Computed values

* Mn2NiPt (space group I4/mmm): DFT-PBE volume of the unit cell 105.8 Å³, number of formula units Z 2, volume per atom 13.23 Å³
* cesium rubidium oxide CsRbO (space group P2/m, No. 10): r2SCAN+rVV10 volume of the unit cell 179.0 Å³, number of atoms in the cell 6
* BeCN₂ (space group I-4m2, No. 119): DFT-r2SCAN volume of the unit cell (Z = 2) 75.60 Å³
* Sr2Zr2Sb2OF2 (space group I4/mmm): DFT-PBEsol volume of the unit cell (18 atoms) 375.9 Å³
* copper zirconium hydride CuZrH₆ (space group R-3m, No. 166): DFT-PBEsol cell volume (hexagonal axes, 24 atoms) 153.0 Å³
* intermetallic ScFeRh₂ (space group Fm-3m, No. 225): DFT-r2SCAN cell volume V (16 atoms) 237.6 Å³
* SnSi₂Ge₃ (space group I-4m2, No. 119): WC unit cell volume (12 atoms) 287.0 Å³
* barium niobium oxide BaNb₂O₆ (space group Pmma, No. 51): DFT-r2SCAN unit cell volume 254.0 Å³, number of atoms in the cell 18, volume per atom 14.11 Å³
* copper aluminum oxide Cu₃AlO₆ (space group Pmma, No. 51): DFT-r2SCAN unit cell volume 192.6 Å³, number of atoms in the cell 20, volume per atom 9.630 Å³
* K2MgCl4 (space group I4/mmm): DFT-r2SCAN cell volume V (Z = 2) 380.2 Å³
* Ag₂HgSiTe₂Se₂ (space group C2, No. 5): DFT-HSE06 volume of the unit cell (16 atoms) 463.0 Å³
* orthorhombic Ta₃N₅: MACE-MPA-0 (machine-learned potential) cell volume V 413.4 Å³, number of atoms in the cell 32, volume per atom 12.92 Å³
* barium zinc nitride BaZn₂N₂ (space group P-3m1, No. 164): SCAN unit cell volume 73.56 Å³, number of formula units Z 1, volume per atom 14.71 Å³
* LaCuSb (space group P-6m2): DFT-r2SCAN cell volume V (3 atoms) 74.69 Å³, volume per atom 24.90 Å³
* magnesium tin oxide MgSn₃O₄ (space group I4mm, No. 107): optB88-vdW unit cell volume (16 atoms) 292.2 Å³, volume per atom 18.26 Å³
* barium indium vanadium oxide Ba₂InVO₆ (space group Fm-3m, No. 225): DFT-r2SCAN unit-cell volume (Z = 4) 534.4 Å³, volume per atom 13.36 Å³
* intermetallic La₆ZnIn (space group I4/mmm, No. 139): DFT-r2SCAN cell volume (Z = 2) 545.6 Å³
* Ge3Sb4 (space group Fd-3m): DFT-r2SCAN conventional cell volume 1597 Å³, number of formula units Z 8, volume per atom 28.52 Å³
* sodium cobalt oxide Na₆CoO₄ (space group P6₃mc, No. 186): DFT-r2SCAN volume of the conventional unit cell (Z = 2) 285.3 Å³
* iron gallium germanide Fe₂GaGe (space group Fm-3m, No. 225): MACE-MPA-0 (machine-learned potential) unit cell volume 192.9 Å³, number of atoms in the cell 16
* Ga₂BAs₃ (space group I-4m2, No. 119): r2SCAN+D3(BJ) unit cell volume (Z = 2) 231.1 Å³
* Sn3GeO8 (space group P2/m): SevenNet-l3i5 (machine-learned potential) volume of the unit cell (12 atoms) 142.6 Å³
* intermetallic ScNbMo₂Fe₂ (space group Imm2, No. 44): DFT-PBE conventional cell volume (12 atoms) 185.0 Å³, volume per atom 15.42 Å³
* ZrPb2S5Se (space group P3m1): vdW-DF3-opt2 unit cell volume 216.2 Å³, number of formula units Z 1
* Nb7Ta (space group I4/mmm): DFT-r2SCAN cell volume (16 atoms) 288.4 Å³
* Ca3RhIn3Sn2 (space group P-62m): DFT-r2SCAN cell volume (9 atoms) 225.6 Å³, volume per atom 25.07 Å³
* chromium tin fluoride CrSnF₈ (space group Cmmm, No. 65): r2SCAN+rVV10 volume of the conventional unit cell (20 atoms) 239.0 Å³
* YRh3Si2 (space group P6/mmm): AM05 unit-cell volume (6 atoms) 93.46 Å³
* intermetallic Sc₃IrRhSn (space group I4/mmm, No. 139): DFT-PBEsol cell volume 438.3 Å³, number of formula units Z 4
* K₂Al₂SO₃ (space group R-3m, No. 166): DFT-PBE cell volume (hexagonal axes, 24 atoms) 486.5 Å³
* B31 NiSi: vdW-DF2 conventional cell volume (Z = 4) 105.9 Å³
* hexagonal P4O10 (space group R3c): r2SCAN+rVV10 unit cell volume (hexagonal axes, 84 atoms) 1142 Å³, volume per atom 13.60 Å³